ordered Ge0.125Si0.875 (P-43m, cubic)
functional: r²SCAN+SOC
remark: The undoped crystal's own electrons and holes change the coefficient by 10 μV/K or more up to 10¹⁸ per cm³ at 600 K and up to 10¹⁹ at 900 K, and the second set's often at heavier doping and lower temperature too. Those values hang on the gap, and on giving electrons and holes the same relaxation time. r2SCAN usually makes a gap too narrow. HSE06 gives these bands a gap of 0.94 eV
undoped Seebeck coefficient (300 K): 117 μV/K
undoped Seebeck coefficient (600 K): 150 μV/K
undoped Seebeck coefficient (900 K): 120 μV/K

KP (P212121)
functional: r²SCAN+SOC
undoped Seebeck coefficient (a, 900 K): -273 μV/K
undoped Seebeck coefficient (b, 900 K): -166 μV/K
undoped Seebeck coefficient (c, 900 K): -730 μV/K

CuIn4SbS8 (R3m)
functional: HSE06+SOC
undoped Seebeck coefficient (a, 300 K): -345 μV/K
undoped Seebeck coefficient (a, 600 K): -170 μV/K
undoped Seebeck coefficient (a, 900 K): -122 μV/K
undoped Seebeck coefficient (c, 300 K): -360 μV/K
undoped Seebeck coefficient (c, 600 K): -181 μV/K
undoped Seebeck coefficient (c, 900 K): -133 μV/K

Ga4GeSb2Se (I-42m, tetragonal)
functional: HSE06+SOC
undoped Seebeck coefficient (a, 300 K): -550 μV/K
undoped Seebeck coefficient (a, 600 K): -306 μV/K
undoped Seebeck coefficient (a, 900 K): -214 μV/K
undoped Seebeck coefficient (c, 300 K): -640 μV/K
undoped Seebeck coefficient (c, 600 K): -315 μV/K
undoped Seebeck coefficient (c, 900 K): -211 μV/K

Be2Si2AsP3 (C2, monoclinic)
functional: r²SCAN+SOC
undoped Seebeck coefficient (900 K): 13 μV/K

ScSb3S6 (P21/m, monoclinic)
functional: HSE06+SOC
undoped Seebeck coefficient (900 K): -187 μV/K

Bi2MgTe4 (R-3m)
functional: r²SCAN+SOC
remark: The undoped crystal's own electrons and holes change the coefficient by 10 μV/K or more up to 10¹⁹ per cm³ at 600 K and up to 10²⁰ at 900 K, and the second set's often at heavier doping and lower temperature too. Those values, of which some even have their sign reversed, hang on the gap, and on giving electrons and holes the same relaxation time. r2SCAN usually makes a gap too narrow. HSE06 gives these bands a gap of 0.32 eV
undoped Seebeck coefficient (300 K): -182 μV/K
undoped Seebeck coefficient (600 K): -92 μV/K
undoped Seebeck coefficient (900 K): -55 μV/K

scandium(III) telluride (Fddd, orthorhombic)
functional: HSE06+SOC
undoped Seebeck coefficient (c, 300 K): 64 μV/K
undoped Seebeck coefficient (c, 600 K): 21 μV/K
undoped Seebeck coefficient (c, 900 K): 11 μV/K